Simulation summary

Task: estimate the GFN1-xTB (tight binding) result for Sn₃Si₂ (space group R3m).
Answer: elastic Debye temperature θD 227.7 K

Q: What does PBEsol+DMFT give for Pd₆NiAg (space group P4/mmm) (-0.5% uniaxial deformation along [001])?
A: The largest screened d-shell local moment in the paramagnetic phase is 0.860 μ_B and the largest equal-time local magnetic moment of any d shell is 1.049 μ_B.

Q: What does HSE06 give for a Te self-interstitial in alpha-TeO₂ (space group P4₁2₁2) (remark: From another starting structure this defect rearranged the whole cell, so a lower form exists, its energies are upper limits, and its levels may be wrong)?
A: The (2+/4+) level relative to the valence band maximum is 1.75 eV, the (2+/4+) level's depth below the conduction band minimum is 2.40 eV, the (0/2+) level relative to the valence band maximum is 2.77 eV, the (0/2+) level's depth below the conduction band minimum is 1.38 eV, the (2−/0) level relative to the valence band maximum is 3.26 eV and the (2−/0) level's depth below the conduction band minimum is 0.90 eV.

Task: estimate the r²SCAN + SOC result for hole-type charge carriers in spinel ZnGa₂O₄ (space group Fd3̄m).
Answer: thermopower at 900 K for a doping level of 1e+18 cm⁻³ 898 uV/K, thermopower at 900 K for a doping level of 1e+19 cm⁻³ 700 uV/K, thermopower at 900 K for a doping level of 1e+20 cm⁻³ 502 uV/K and thermopower at 900 K for a doping level of 1e+21 cm⁻³ 304 uV/K